DFT results

Formula; Symmetry; Theory; Result
Ga2BiSbS4; P2, no. 3; BEEF-vdW; "conventional cell volume 184.5 Å³; number of formula units Z 1; volume per atom 23.06 Å³"
zinc-blende GaAs; F-43m; PBE; conventional cell volume (8 atoms) 189.9 Å³
TiGa; Cmcm, no. 63; PBEsol; "unit cell volume 124.9 Å³; number of formula units Z 4"
ScAl4P5; I-4, no. 82; SevenNet-l3i5 (machine-learned potential); conventional cell volume (20 atoms) 440.0 Å³
Cs5Na4Ce3F18; P2_1, no. 4; r2SCAN+U; "volume of the conventional unit cell 1157 Å³; number of atoms in the cell 60"
KMn4(PO4)3; Pnma, no. 62; r2SCAN+U; "unit cell volume 1062 Å³; number of atoms in the cell 80"
CoNiGeSi; P2_1, no. 4; LDA; cell volume V (8 atoms) 89.34 Å³
In3GaTeSe3; R3m, no. 160; HSE06+D3; "unit cell volume (hexagonal axes) 725.7 Å³; number of formula units Z 3"
Nb5C4N; R-3m, no. 166; PBEsol; "unit cell volume (hexagonal axes) 327.7 Å³; number of atoms in the cell 30"
Ta2Nb2Ni5; Immm, no. 71; r2SCAN; "unit cell volume 247.4 Å³; number of formula units Z 2"
La2GaAlSi4; Amm2, no. 38; HSE06; unit-cell volume (16 atoms) 325.5 Å³
Mg3SeS2; Cc, no. 9; HSE06; unit-cell volume (Z = 4) 572.4 Å³
Li2TaNbO6; P4/m, no. 83; PBEsol; "volume of the unit cell 112.6 Å³; number of atoms in the cell 10"
CsNbI3; P6_3/mmc, no. 194; PBE; "volume of the unit cell 410.4 Å³; number of formula units Z 2"
SrLaN4; C2, no. 5; r2SCAN; unit-cell volume (Z = 2) 179.7 Å³
Hf5TiRh8In2; P2/m, no. 10; r2SCAN; "conventional cell volume (16 atoms) 269.6 Å³; volume per atom 16.85 Å³"